First-principles data

Compound	Symmetry	Functional	Result
La2PdSn8 intermetallic	P4/mmm	r2SCAN	5d-projected electron count per La site in the occupied bands 2.3; barycentre of the filled part of the La 5d band referenced to the Fermi energy -3.12 eV; 4f-projected electron count per La site in the occupied bands 0.2; barycentre of the filled part of the La 4f band referenced to the Fermi energy -1.29 eV; 4d-projected electron count per Pd site in the occupied bands 9.3; barycentre of the filled part of the Pd 4d band referenced to the Fermi energy -3.91 eV
Ba2CuGeSi2	Fmmm	r2SCAN	5p-projected electron count per Ba site in the occupied bands 6.0; barycentre of the filled part of the Ba 5p band referenced to the Fermi energy -13.65 eV; 3d-projected electron count per Cu site in the occupied bands 9.8; barycentre of the filled part of the Cu 3d band referenced to the Fermi energy -3.12 eV; 4s-projected electron count per Ge site in the occupied bands 1.5; barycentre of the filled part of the Ge 4s band referenced to the Fermi energy -8.51 eV
Sc3CoCu2	Cmmm	r2SCAN	3d-projected electron count per Sc site in the occupied bands 2.0; barycentre of the filled part of the Sc 3d band referenced to the Fermi energy -1.85 eV; 3d-projected electron count per Co site in the occupied bands 7.9; barycentre of the filled part of the Co 3d band referenced to the Fermi energy -1.92 eV; 3d-projected electron count per Cu site in the occupied bands 9.7; barycentre of the filled part of the Cu 3d band referenced to the Fermi energy -3.36 eV
CuAmBr6 (copper americium bromide)	C2/m	r2SCAN+U+rVV10	3d-projected electron count per Cu site in the occupied bands 9.5; barycentre of the filled part of the Cu 3d band referenced to the Fermi energy -3.71 eV; 6d-projected electron count per Am site in the occupied bands 2.1; 5f-projected electron count per Am site in the occupied bands 6.2; barycentre of the filled part of the Am 5f band referenced to the Fermi energy -1.45 eV; 4p-projected electron count per Br site in the occupied bands 5.2
Na5Ce3Se8 (sodium cerium selenide)	R-3m	r2SCAN+rVV10	5d-projected electron count per Ce site in the occupied bands 2.0; 4f-projected electron count per Ce site in the occupied bands 1.0; barycentre of the filled part of the Ce 4f band referenced to the Fermi energy -1.01 eV; 4p-projected electron count per Se site in the occupied bands 4.7; barycentre of the filled part of the Se 4p band referenced to the Fermi energy -2.04 eV
LaY4As5 (lanthanum yttrium arsenide)	C2/m	r2SCAN+rVV10	5d-projected electron count per La site in the occupied bands 2.0; 4f-projected electron count per La site in the occupied bands 0.2; barycentre of the filled part of the La 4f band referenced to the Fermi energy -1.51 eV; 4d-projected electron count per Y site in the occupied bands 1.9; 4s-projected electron count per As site in the occupied bands 1.5; barycentre of the filled part of the As 4s band referenced to the Fermi energy -10.15 eV
Cs2Rb3F5	C2/m	r2SCAN	5p-projected electron count per Cs site in the occupied bands 5.9; occupied Cs 5p band center relative to the valence band maximum -5.27 eV; 4p-projected electron count per Rb site in the occupied bands 6.0; occupied Rb 4p band center relative to the valence band maximum -7.65 eV; 2p-projected electron count per F site in the occupied bands 5.9; occupied F 2p band center relative to the valence band maximum -0.38 eV
Sr2CoO4 (strontium cobalt oxide)	P1	r2SCAN+U	3d-projected electron count per Co site in the occupied bands 6.8; occupied Co 3d band center relative to the valence band maximum -5.20 eV; 2p-projected electron count per O site in the occupied bands 5.1; occupied O 2p band center relative to the valence band maximum -2.36 eV
C22H28Cd3N2O14P2	P-1	r2SCAN+rVV10	2p-projected electron count per N site in the occupied bands 3.2; occupied N 2p band center relative to the valence band maximum -6.54 eV; 1s-projected electron count per H site in the occupied bands 0.7; occupied H 1s band center relative to the valence band maximum -5.03 eV; 4d-projected electron count per Cd site in the occupied bands 10; occupied Cd 4d band center relative to the valence band maximum -6.03 eV
Cs4H4Te2O10·10H2O	P-1	r2SCAN	5p-projected electron count per Cs site in the occupied bands 6.0; occupied Cs 5p band center relative to the valence band maximum -5.72 eV; 1s-projected electron count per H site in the occupied bands 0.4; occupied H 1s band center relative to the valence band maximum -6.24 eV; 5s-projected electron count per Te site in the occupied bands 0.7; occupied Te 5s band center relative to the valence band maximum -9.27 eV
Y4CoSb (yttrium cobalt antimonide)	P21/m	r2SCAN	5p-projected electron count per Sb site in the occupied bands 3.9; barycentre of the filled part of the Sb 5p band referenced to the Fermi energy -2.88 eV
Lu5Ga3 intermetallic	P63/mcm	r2SCAN	4p-projected electron count per Ga site in the occupied bands 2.5; barycentre of the filled part of the Ga 4p band referenced to the Fermi energy -1.51 eV
Hf3GeN2	P63/mmc	r2SCAN	5d-projected electron count per Hf site in the occupied bands 2.7; barycentre of the filled part of the Hf 5d band referenced to the Fermi energy -3.82 eV; 4s-projected electron count per Ge site in the occupied bands 1.4; barycentre of the filled part of the Ge 4s band referenced to the Fermi energy -9.21 eV; 4p-projected electron count per Ge site in the occupied bands 2.7; barycentre of the filled part of the Ge 4p band referenced to the Fermi energy -3.64 eV
Zr4CrBi2	I4/mcm	r2SCAN	6p-projected electron count per Bi site in the occupied bands 3.7; barycentre of the filled part of the Bi 6p band referenced to the Fermi energy -2.45 eV
Mo2As3P	Cm	r2SCAN	3p-projected electron count per P site in the occupied bands 3.4; barycentre of the filled part of the P 3p band referenced to the Fermi energy -4.51 eV
ScHfGa3 intermetallic	Cmcm	r2SCAN	4p-projected electron count per Ga site in the occupied bands 2.3; barycentre of the filled part of the Ga 4p band referenced to the Fermi energy -3.48 eV